Computed values

[DFT-PBEsol] In2Ga3P5 (Cm): volume of the conventional unit cell (20 atoms) = 441.6 Å³
[r2SCAN+rVV10] Sc6SbSe4 (#63): volume of the conventional unit cell (44 atoms) = 931.5 Å³